Simulation summary

Formula & Space group & Theory & Result \\
\hline
Cs2Sr2BiP & P4mm & r2SCAN+rVV10 & ΔE$_{hull}$ 36 meV per atom; cohesive energy (E$_{coh}$) 2.82 eV/atom; ρ$_{calc}$ 4.34 g/cc; SOC-corrected formation energy -0.893 eV/atom \\
monoclinic TlLuC$_2$O$_6$ & C2/c, No. 15 & r2SCAN & ΔE$_{hull}$ 0.0 meV per atom; cohesive energy (E$_{coh}$) 5.93 eV/atom; ρ$_{calc}$ 5.91 g/cc; SOC-corrected formation energy -2.037 eV/atom \\
monoclinic SrRaP$_6$ & Cm, No. 8 & r2SCAN & ΔE$_{hull}$ 54 meV per atom; cohesive energy (E$_{coh}$) 3.67 eV/atom; ρ$_{calc}$ 4.24 g/cc; SOC-corrected formation energy -0.726 eV/atom \\
orthorhombic Ir$_2$PdS$_4$ & Pnma, No. 62 & r2SCAN & ΔE$_{hull}$ 49 meV per atom; cohesive energy (E$_{coh}$) 4.75 eV/atom; ρ$_{calc}$ 8.49 g/cc; SOC-corrected formation energy -0.444 eV/atom \\
trigonal CrPbTlCl$_6$ & P312, No. 149 & r2SCAN+U+rVV10 & ΔE$_{hull}$ 78 meV per atom; ρ$_{calc}$ 4.21 g/cc; SOC-corrected formation energy -1.243 eV/atom \\
monoclinic Ni$_2$BaS$_4$ & P2$_1$/m, No. 11 & r2SCAN & ΔE$_{hull}$ 33 meV per atom; cohesive energy (E$_{coh}$) 4.30 eV/atom; ρ$_{calc}$ 4.46 g/cc \\
Sr3CaNb2O9 & P21/c & r2SCAN & ΔE$_{hull}$ 0.0 meV per atom; cohesive energy (E$_{coh}$) 6.30 eV/atom; ρ$_{calc}$ 5.09 g/cc \\
monoclinic CuBiGe$_2$O$_6$ & C2/c, No. 15 & r2SCAN & ΔE$_{hull}$ 105 meV per atom; cohesive energy (E$_{coh}$) 4.51 eV/atom; ρ$_{calc}$ 6.18 g/cc; SOC-corrected formation energy -1.362 eV/atom \\